Calculated properties

RbAgPd₂O₄ (space group I4/mmm) | r²SCAN | total spin moment: 0.00 μB/formula unit
MnBr2 (space group C2/m) | optB86b-vdW | total magnetization: 0.00 μB per formula unit
Yb₃InC (space group Pm3̄m) | r²SCAN | magnetic moment: 2.14 μB/formula unit
Sr3CaZrO6 (space group R-3c) | r²SCAN | total magnetization per formula unit: 0.00 Bohr magnetons
Fe₅Ir₇ (space group Cmmm) | v2-sregTM (remark: not the ground state) | magnetic moment: 13.48 μB/formula unit
Mn₄Ni₅ (space group I4/m) | GGA-PBEsol (remark: another spin order may be lower) | total spin moment: 1.54 μB/formula unit
niobium oxydibromide (space group C2) | r²SCAN | total magnetization: 0.00 μB per formula unit
Mg₁₆Ge₇Si₈CN₃₂ (space group Cm) | r²SCANh | magnetic moment per formula unit: 0.00 μB
(AsH₃)(H₂S)₇(As₄S₄)₄ (space group P1) | r²SCAN+rVV10 | total magnetic moment: 0.00 μB per formula unit
Li₆VBr₇Cl (space group I4mm) | r²SCAN (remark: another spin order may be lower) | magnetic moment: 3.0 μB/formula unit
K7Nb8O24 (space group R3m) | r²SCAN | net moment per formula unit: 0.00 μB
Si₁₃C₁₄P (space group R3) | r²SCAN | net moment: 0.00 μB/formula unit
Cd₃Be(SCN)₈ (space group P1) | r²SCAN | total spin moment per formula unit: 0.00 μB
Sc₈Cu₂Al (space group C2/m) | r²SCAN | magnetic moment per formula unit: 0.00 μB
K₅CdF₈ (space group I4̄) | r²SCAN | total spin moment: 1.00 μB per formula unit
NaAc2FeSe6 (space group Fm-3m) | r²SCAN (remark: another spin order may be lower) | total spin moment: 3.23 μB/formula unit
Ta₄ReNi₄Os (space group P4/mmm) | GGA-PBE | total magnetic moment: 0.00 μB per formula unit
FeNi₄Al₅ (space group P4/mmm) | r²SCAN | net moment: 0.00 μB/formula unit
Ruddlesden-Popper dibarium stannate | HSE06 | total magnetic moment: 0.00 μB per formula unit
BaPdZn₂Ga (space group P4/mmm) | r²SCAN | total magnetic moment: 0.35 μB/formula unit
Sr3Zn2Bi4 (space group C2/m) | r²SCAN+rVV10 | magnetic moment: 0.00 μB per formula unit
HoAu4Zn2 (space group I4/mmm) | vdW-DF3-opt2 (remark: 4f moments left out) | magnetic moment per formula unit: 0.00 μB
Ba₂Zn (space group I4/mmm) | r²SCAN+rVV10 | magnetic moment: 0.00 μB/formula unit
CsPN₂ (space group Cmce) | r²SCAN | net moment per formula unit: 0.00 μB
Tl₂PtS₂ (space group Pbam) | r²SCAN | magnetic moment: 0.00 μB/formula unit
LN-type zinc tin trioxide | r²SCANh | total spin moment: 0.00 μB/formula unit
BaGaGe₂As₃ (space group Pnma) | r²SCAN+rVV10 | magnetic moment: 0.00 μB/formula unit
Ge3W4Se3S8 (space group P3) | r²SCAN+D4 | total spin moment per formula unit: 0.00 μB
UO2(SO3) (space group P21/m) | r²SCAN+rVV10 | total magnetic moment: 0.00 μB per formula unit
K₂Zn₃RhF₁₂ (space group C2/m) | r²SCAN | magnetic moment: 0.96 μB per formula unit
CrTiCN (space group P4/mmm) | GGA-PBEsol (remark: not the ground state) | total magnetic moment: 1.97 μB/formula unit
CoNiAg2 (space group P-6m2) | r²SCAN+rVV10 (remark: another spin order may be lower) | magnetic moment: 2.31 μB/formula unit